First-principles data

formula & symmetry & method & result \\
\hline
cubic MoPtPdCu intermetallic & F-43m, cubic & HSE06 & unit cell volume 231.9 Å³; number of atoms in the cell 16 \\
monoclinic indium aluminum selenide (InAlSe3) & C2/m, monoclinic & SevenNet-l3i5+D3(BJ) (machine-learned potential) & unit-cell volume 513.6 Å³; number of atoms in the cell 20 \\
tetragonal Ga8SnGeSb4Te2 & P-42m, tetragonal & r2SCAN+rVV10 & cell volume 450.2 Å³; number of formula units Z 1 \\
tetragonal TaAg2Cu3 intermetallic & P4mm, tetragonal & optB88-vdW & volume of the unit cell (Z = 1) 91.38 Å³ \\
orthorhombic VAl intermetallic & Cmmm, orthorhombic & r2SCAN & volume of the conventional unit cell 58.16 Å³; number of formula units Z 2; volume per atom 14.54 Å³ \\
tetragonal BaSrPF & P4/nmm, tetragonal & PBEsol & volume of the conventional unit cell 213.9 Å³; number of formula units Z 2 \\
trigonal BaCdIO6 & P312, trigonal & r2SCAN & unit cell volume (9 atoms) 149.0 Å³ \\
monoclinic In2Al4N5As & Cm, monoclinic & PBEsol & cell volume V 326.9 Å³; number of formula units Z 2 \\
orthorhombic CsIO3 & Pmn2_1, orthorhombic & r2SCAN & unit cell volume (10 atoms) 206.1 Å³; volume per atom 20.61 Å³ \\
tetragonal Ca5GeSi2 & I4/mcm, tetragonal & PBEsol & unit cell volume (32 atoms) 838.4 Å³ \\
RuNiZnGa & F-43m & PET-OMat-S (machine-learned potential) & unit cell volume (16 atoms) 208.9 Å³ \\
orthorhombic osmium iridium boride (OsIrB2) & Pmm2, orthorhombic & r2SCAN & unit cell volume (4 atoms) 42.00 Å³ \\
tetragonal SrSnO3 & - & GAM & cell volume V 278.2 Å³; number of formula units Z 4 \\
Ag2HgSiSe4 & Pmn21 & SevenNet-0 (machine-learned potential) & unit cell volume 429.8 Å³; number of atoms in the cell 16 \\
tetragonal In3AuBi4 intermetallic & I-42m, tetragonal & HSE06 & unit cell volume 590.0 Å³; number of formula units Z 2 \\
cubic Tm6Cu16Al7 intermetallic & Fm-3m, cubic & r2SCAN & cell volume V 1788 Å³; number of formula units Z 4 \\